Computed values

r²SCAN+rVV10 gives Er2CoGe6 (#64) a volume of the unit cell (72 atoms) of 1315 Å³. r2SCAN gives Zr2Co2Ga (#15) a volume of the unit cell (Z = 4) of 319.4 Å³. optB86b-vdW predicts that PbAu2S2 (#141) has a volume of the unit cell of 473.8 Å³ and a number of formula units Z of 4. r²SCAN+U gives Li3Al2CrO6 (#12) a volume of the unit cell of 198.5 Å³ and a number of formula units Z of 2. r2SCAN gives NaReN2 (#187) a volume of the unit cell of 41.92 Å³, a number of atoms in the cell of 4 and a volume per atom of 10.48 Å³. MACE-MPA-0 (machine-learned potential) gives RuPtAl (Cmcm) a volume of the unit cell of 172.1 Å³, a number of formula units Z of 4 and a volume per atom of 14.34 Å³. HSE06 gives Hg2GeO4 (#62) a volume of the unit cell of 484.7 Å³ and a number of atoms in the cell of 28. r²SCAN+rVV10 predicts that ordered WTe0.5SeS0.5 (#156) has a volume of the unit cell (12 atoms) of 253.3 Å³ and a volume per atom of 21.11 Å³. r²SCAN+rVV10 predicts that Zn2MnWS6 (#7) has a volume of the unit cell of 791.6 Å³, a number of formula units Z of 4 and a volume per atom of 19.79 Å³. PET-MAD-S 1.6 (machine-learned potential) predicts that Cu3As (#221) has a volume of the unit cell (4 atoms) of 91.99 Å³ and a volume per atom of 23.00 Å³. HSE06 gives PdCu3 (I4/mmm) a volume of the unit cell (8 atoms) of 102.5 Å³. r2SCAN predicts that ScGaN2 (P4/mmm) has a volume of the unit cell (4 atoms) of 42.10 Å³. r²SCAN+SOC predicts that Mg4La4Li3CdIn4 (P-43m) has a volume of the unit cell (Z = 1) of 408.7 Å³. HSE06 predicts that ZrIrAl (#189) has a volume of the unit cell (Z = 3) of 154.8 Å³ and a volume per atom of 17.20 Å³. HSE06+D3(BJ) predicts that C38H22 (#14) (remark: doubtful: the cell isn't fully relaxed) has a volume of the unit cell (Z = 2) of 1234 Å³. PET-OMat-S (machine-learned potential) predicts that Pd3C (R-3c) has a volume of the unit cell (hexagonal axes, 24 atoms) of 322.0 Å³.